Simulation summary

## AgUS3 in No. 62
r2SCAN with independent particles and HSE06's gap results
polarization anisotropy of the absorption onset: 0.03 eV
high-frequency dielectric constant ε_∞ in the independent-particle approximation: 9.83
photovoltaic efficiency limit for an absorber thickness of 30 nm: 19.2 %
linear absorption coefficient at a wavelength of 589 nm: 28.25 per μm

## ordered Ga0.5Al1.5Te3 in No. 1
r2SCAN+rVV10 with independent particles and HSE06's gap results
polarization anisotropy of the absorption onset: 0.97 eV
high-frequency dielectric constant ε_∞ in the independent-particle approximation: 7.67
photovoltaic efficiency limit for an absorber thickness of 500 nm: 18.9 %
linear absorption coefficient at a wavelength of 589 nm: 0.93 per μm